Simulation summary

DFT (PBEsol) gives YSc2N (yttrium scandium nitride) in R-3m a Debye characteristic temperature from elastic data of 370.2 K.
DFT (PBEsol) gives Ag2MgCl2Br2 in Cmmm a Debye characteristic temperature from elastic data of 172.7 K.
DFT (PBEsol) gives ScHfZnSn intermetallic in P4mm a Debye characteristic temperature from elastic data of 246.5 K.
PET-OMat-S+D3(BJ) (machine-learned potential) predicts that BaSe3 (barium selenide) in C2/m has a Debye characteristic temperature from elastic data of 214.4 K.
DFT (PBEsol) predicts that ordered AgAl0.5In0.5 in R3m has a Debye characteristic temperature from elastic data of 210.0 K.
DFT (PBEsol) gives La3Cu intermetallic in P4/mmm a Debye characteristic temperature from elastic data of 188.2 K.
DFT (PBEsol) gives NiCuAl2 intermetallic in Fm-3m a Debye characteristic temperature from elastic data of 482.3 K.
hybrid DFT (HSE06) gives TiNb2CN2 in P3m1 a Debye characteristic temperature from elastic data of 734.3 K.
DFT (r2SCAN) gives Zn2CdO3 (zinc cadmium oxide) in Cmc21 a Debye characteristic temperature from elastic data of 322.9 K.
DFT (r2SCAN) gives LaPtAl intermetallic in C2/m (using the LaNiAl cell parameters) a Debye characteristic temperature from elastic data of 249.0 K.
DFT (PBEsol) gives RbNa2TeH in P4/mmm a Debye characteristic temperature from elastic data of 216.2 K.
PET-OMat-S+D3(BJ) (machine-learned potential) predicts that BeZnS2 (beryllium zinc sulfide) in Pmc21 has a Debye characteristic temperature from elastic data of 470.0 K.